{"compound": "Zn2Pt9Ti", "space_group": "P4/mmm, No. 123", "method": "r²SCAN", "interband ε2 (3 eV)": 18, "interband ε2 (5 eV)": 5.5}
{"compound": "CaBe2Ge2-type Ir2YSi2", "method": "r²SCAN", "interband ε2 (0.5 eV)": 44, "interband ε2 (0.75 eV)": 31, "interband ε2 (1 eV)": 39, "interband ε2 (1.25 eV)": 28, "interband ε2 (1.5 eV)": 17, "interband ε2 (2 eV)": 16}
{"compound": "MgPd2Sb", "space_group": "P4/mmm", "method": "r²SCAN", "interband ε2 (0.5 eV)": 22, "interband ε2 (0.75 eV)": 32, "interband ε2 (1 eV)": 22, "interband ε2 (1.25 eV)": 11, "interband ε2 (1.5 eV)": 8.3, "interband ε2 (2 eV)": 6.5}
{"compound": "Al5PtY3", "space_group": "P-62m, No. 189", "method": "r²SCAN", "interband ε2 (3 eV)": 14, "interband ε2 (5 eV)": 8.1}